Simulation summary

CuInHfS$_4$ [Imma], missing sulfur atom, Wyckoff position 8i (0.25, 0.25, 0.01), at the chemical potential limit that most favours the defect by r2SCAN with HSE06 band edges (remark: further charges may be stable) → formation energy with Fermi level in mid gap 0.80 eV
Mg$_6$ZrO$_8$ [Fm$\bar{3}$m], native magnesium interstitial, growth conditions most conducive to defect formation by r2SCAN with HSE06 band edges (remark: further charges may be stable; The perfect crystal gains by a distortion that a defect or a carrier set off in another calculation, so it is probably unstable at 0 K, and these numbers are for the undistorted form) → formation energy with Fermi level in mid gap -3.73 eV
ordered MgSiAs$_{0.5}$P$_{1.5}$ [C2], antisite phosphorus on the arsenic sublattice, growth conditions most conducive to defect formation by r2SCAN with HSE06 band edges → formation energy with Fermi level in mid gap 0.01 eV
BaGe$_2$P$_2$ [P4$_2$mc], carbon at the phosphorus position, growth conditions most conducive to defect formation by r2SCAN with HSE06 band edges → formation energy with Fermi level in mid gap 2.71 eV
BaAgSeF [P4/nmm], antisite fluorine on the selenium sublattice, growth conditions most conducive to defect formation by r2SCAN with HSE06 band edges (remark: further charges may be stable) → formation energy with Fermi level in mid gap 1.97 eV
orthorhombic SnSe [Pnma], antisite selenium on the tin sublattice, growth conditions most conducive to defect formation by r2SCAN+rVV10 with HSE06 band edges (remark: further charges may be stable) → formation energy with Fermi level in mid gap 1.66 eV
Cs$_2$LiScCl$_6$ [R$\bar{3}$m], magnesium at the scandium position, lattice site 3a (0 0 0), growth environment most favourable for its incorporation by r2SCAN+rVV10 with HSE06 band edges (remark: further charges may be stable) → formation energy with Fermi level in mid gap -0.20 eV
LiAlTe$_2$ [I$\bar{4}$2d], antisite aluminum on the tellurium sublattice, growth conditions most conducive to defect formation by r2SCAN+rVV10 with HSE06 band edges (remark: further charges may be stable) → formation energy with Fermi level in mid gap 3.01 eV
Cu$_2$GeSe$_3$ [Cc], antisite germanium on the copper sublattice, lattice site 4a (0.01 0.25 0.5), growth environment most favourable for its incorporation by r2SCAN with HSE06 band edges (remark: further charges may be stable) → formation energy with Fermi level in mid gap 1.25 eV
CdP$_4$ [P2$_1$/c], silicon at the phosphorus position, 4e site, x = 0.4, y = 0.6, z = 0.1, in the growth limit that most favours the defect by r2SCAN with HSE06 band edges → formation energy with Fermi level in mid gap 0.44 eV
wurtzite-stannite Cu$_2$ZnSiSe$_4$, antisite zinc on the copper sublattice, growth conditions most conducive to defect formation by r2SCAN with HSE06 band edges → formation energy with Fermi level in mid gap 0.81 eV
CaHfTi$_2$O$_7$ [P$\bar{1}$], antisite hafnium on the calcium sublattice, Wyckoff position 2i (0.25, 0.5, 0.5), at the chemical potential limit that most favours the defect by r2SCAN with HSE06 band edges (remark: further charges may be stable) → formation energy with Fermi level in mid gap -2.49 eV
arsenopyrite (FeAsS), bromine at the sulfur position, growth conditions most conducive to defect formation by r2SCAN with HSE06 band edges → formation energy with Fermi level in mid gap 2.23 eV
ZnAlAsSe [R3m], antisite selenium on the arsenic sublattice, growth conditions most conducive to defect formation by r2SCAN with HSE06 band edges → formation energy with Fermi level in mid gap 0.20 eV
2H-WS2 [P63/mmc], interstitial Mg, in the growth that favours it most by r2SCAN+rVV10 with HSE06 band edges (remark: further charges may be stable) → formation energy with Fermi level in mid gap 2.46 eV
NbFeSb half-Heusler, tellurium at the antimony position, growth conditions most conducive to defect formation by r2SCAN with HSE06 band edges → formation energy with Fermi level in mid gap 0.43 eV